Simulation summary

compound	space group	functional	theoretical E_g (one spin channel) [eV]
Sr5Ca3Mn6Fe2O24	Pm	HSE	1.56
TlAgMnBr₅	C2/c	HSE	3.95
K2PaU3O12	R-3m	HSE	3.54
LaAm₃N₄	Cmmm	HSE	1.43
AgMn₇O₁₂	Im3̄	HSE	3.75
TiCoPtGa	F4̄3m	HSE	0.92
Li4MnSc3S8	R-3m	HSE	2.57
AlAm₃O₅	I4/mcm	HSE	6.03
Ca₂Ni₂O₅	Pbam	HSE	2.32
AgMnBr₄	C2/m	HSE	4.48
YbCmO₄	R3̄m	HSE	5.45
Na₃Mn₃CrS₈	R3̄m	HSE	2.69
SrLaNiO₄	I4mm	HSE	3.55
SrLa₂Mn₂O₇	I4/mmm	HSE	4.74
NaTl₃Mn₂Cl₉	P3̄m1	HSE	5.10
Ba₃GaSn₂O₉	P3̄m1	HSE	3.22